Simulation summary

- WCuSrKO<sub>6</sub> (space group F-43m, #216): DFT-r2SCAN computed E<sub>g</sub> (direct) 0.83 eV
- K<sub>2</sub>P<sub>2</sub>S<sub>6</sub> (space group Immm, #71): DFT-r2SCAN ρ 2.08 g/cm3, formation energy with respect to competing phases -41 meV per atom, energy of cohesion 3.41 eV/atom
- BeHCO (space group P-3m1): DFT-HSE06 computed bandgap energy 5.3 eV
- perovskite NiKF<sub>3</sub>: r²SCAN+U E<sub>AFM</sub> − E<sub>FM</sub> at the same geometry -72.4 meV per magnetic atom, change in ferromagnetic stabilization energy per 1% increase in volume 2.32 meV per magnetic atom, volume expansion with ferromagnetically aligned spins relative to antiferromagnetically aligned spins 0.65 %, ratio of magnetic moment magnitudes, parallel to antiparallel spin order 1.02
- SCl<sub>2</sub> (space group Aea2, #41): r²SCAN+rVV10 formation energy per atom -0.2 eV/atom
- AlBePdLi (space group F-43m, #216): isotropic Eliashberg theory in PBEsol isotropic Migdal–Eliashberg critical temperature 0.9 K
- ordered YSe<sub>1.5</sub>S<sub>0.5</sub> (space group Pc, #7): DFT-r2SCAN bulk modulus B 76 GPa
- HfMnAs2 (space group P-3m1): DFT-r2SCAN atomic volume 19 Å³ per atom
- SnNaAs (space group P6<sub>3</sub>mc, #186): r²SCAN+rVV10 with independent particles and r²SCAN+rVV10's gap ion-clamped dielectric constant within the independent-particle approximation (IPA) 11.07, spread in the absorption edge across light polarizations 0.66 eV
- SnIrNb (space group F-43m, #216): DFT-r2SCAN ρ 11.24 g/cm3, formation energy with respect to competing phases -241 meV per atom, energy of cohesion 6.26 eV/atom
- Th<sub>2</sub>ONTe<sub>2</sub> (space group Immm, #71): r²SCAN+rVV10 ρ 8.88 g/cm3, formation energy with respect to competing phases 39 meV per atom, energy of cohesion 6.56 eV/atom
- YB<sub>6</sub> (space group Pm-3m, #221), at 7.5 GPa: DFT (LDA) near-Fermi-level density of states (DOS, window half-width ≈ 0.2 eV) 0.117 states/eV per atom